With DFT (PBEsol), we obtain for AlAg3 [Pm-3m] a unit-cell volume (Z = 1) of 64.82 Å³.